Ba2AuInTe5 [Cmc21, #36]; r2SCAN+rVV10; electrons per atom (filled shells, Ba 5p) 6.0; band centre from the Fermi level (filled shells, Ba 5p) -14.12 eV; electrons per atom (filled shells, Au 5d) 9.7; band centre from the Fermi level (filled shells, Au 5d) -4.62 eV; electrons per atom (filled shells, In 5s) 1.1; band centre from the Fermi level (filled shells, In 5s) -6.86 eV
CaIn [I4/mmm, #139]; r2SCAN meta-GGA; mean energy of a set of vacancies 1.07 eV
(001) Hg2Cd2ZnSe5 surface [I-4m2, #119], a half-occupied layer of Hg termination above Se and Cd, from the bulk band edges; r2SCAN+rVV10; surface electron affinity 5.13 eV
LiVPO4 [Cmcm, #63], calculated at 300 K; r2SCAN+U; cubic forces at classical thermal displacements percent of harmonic 15; four phonon percent of heat carrying phonons scattering 7; tunnelling percent of conductivity 3